Q: What does LDA give for SrCaAl2 (space group No. 38)?
A: The volume of the conventional unit cell is 219.4 Å³ and the number of formula units Z is 2.